At the r2SCAN level, Rh5Zn4In (space group P4/mmm, #123) shows a wavelength of the dip in R(λ) of 700 nm and a reflectance at the dip of 50 %.